crystal, space group, case, theory, result
xenotime-type lanthanum(III) phosphate, -, "gap: HSE06, wavelength: 257, thickness: 500", r2SCAN meta-GGA, calculated Kane energy E_P of the lowest direct interband transition 0.00 eV
ThCs₄O₄, "C2/m, #12", -, HSE06 hybrid DFT, calculated minimum vertical gap between the valence and conduction bands 3.42 eV; calculated band gap with SOC 3.00 eV